[r²SCAN+U] CrY₂Na₃O₆ (C2/m): NV (300 K) = 7.5e+20 cm^-3, energy offset ΔE to the next same-spin valence band = 0.00 eV, energy offset to the valence-band maximum of the other spin channel = 0.99 eV